First-principles data

With DFT (r2SCAN), we obtain for MgNi4P3 [P4/mmm] a width of the photon-energy range with hyperbolic dispersion of 0.00 eV and an interband ε2 averaged over 800–2500 nm of 28.
With DFT (r2SCAN), we obtain for ScCuAl2 [Cmcm] a width of the photon-energy range with hyperbolic dispersion of 0.00 eV and an interband ε2 averaged over 800–2500 nm of 35.
With r²SCAN+rVV10, we obtain for In2Bi [Immm] a width of the photon-energy range with hyperbolic dispersion of 0.00 eV and an interband ε2 averaged over 800–2500 nm of 36.
With DFT (r2SCAN), we obtain for SrCaSi4 [P-3m1] a width of the photon-energy range with hyperbolic dispersion of 0.00 eV and an interband ε2 averaged over 800–2500 nm of 4.1.